DFT results

* CoRhF6 in C2: r2SCAN+U shear modulus G 36.7 GPa, Young's modulus of elasticity 93.7 GPa, Poisson coefficient 0.28, crystallographic density Dx 4.87 g/cm³, inverse volume compressibility 68.7 GPa, universal anisotropy index A^U 0.66
* MgCs2F4 in I4/mmm: r²SCAN shear modulus G 18.7 GPa, Young's modulus of elasticity 48.2 GPa, Poisson coefficient 0.29, crystallographic density Dx 4.72 g/cm³, inverse volume compressibility 36.8 GPa, universal anisotropy index A^U 1.1
* InSiAsO6 in P312: r²SCAN shear modulus G 113 GPa, Young's modulus of elasticity 288 GPa
* MnTiH in P4/mmm: r²SCAN shear modulus G 93 GPa, Young's modulus of elasticity 221 GPa
* CaTi2N3 in Immm: r²SCAN shear modulus G 103 GPa, Young's modulus of elasticity 259 GPa
* phenacite-type WLi2O4: r²SCAN shear modulus G 18.8 GPa, Young's modulus of elasticity 49.7 GPa, Poisson coefficient 0.32, crystallographic density Dx 4.60 g/cm³, inverse volume compressibility 46.6 GPa, universal anisotropy index A^U 0.41
* SnNi10P3 in P-3m1: r²SCAN shear modulus G 59.4 GPa, Young's modulus of elasticity 163 GPa, Poisson coefficient 0.37, crystallographic density Dx 8.33 g/cm³, inverse volume compressibility 206 GPa, universal anisotropy index A^U 0.15
* Sn2RhY2 in C2/m: r²SCAN shear modulus G 41.9 GPa, Young's modulus of elasticity 108 GPa, Poisson coefficient 0.29, crystallographic density Dx 7.15 g/cm³, inverse volume compressibility 86.9 GPa, universal anisotropy index A^U 0.21
* Pd12Mn3Y in P4/mmm: r²SCAN shear modulus G 52.7 GPa, Young's modulus of elasticity 142 GPa, Poisson coefficient 0.35, crystallographic density Dx 10.3 g/cm³, inverse volume compressibility 154 GPa, universal anisotropy index A^U 1.2
* ThSn2O4 in I4/mmm: r²SCAN shear modulus G 38 GPa, Young's modulus of elasticity 92 GPa
* PtSc6S4 in Cmcm: r²SCAN shear modulus G 57 GPa, Young's modulus of elasticity 143 GPa
* Ti4CP2 in Pbam: r²SCAN shear modulus G 89.4 GPa, Young's modulus of elasticity 226 GPa, Poisson coefficient 0.26, crystallographic density Dx 4.40 g/cm³, inverse volume compressibility 157 GPa, universal anisotropy index A^U 0.25